Simulation summary

BaMn2O4 (barium manganese oxide) [No. 11] was studied in r²SCAN+U, where its modulus of rigidity equals 40.9 GPa, its Young's modulus (Y) equals 108 GPa, its Poisson's ratio ν equals 0.32, its mass per unit volume equals 5.29 g/cm3, its hydrostatic bulk modulus equals 91.2 GPa and its A^U equals 2.1.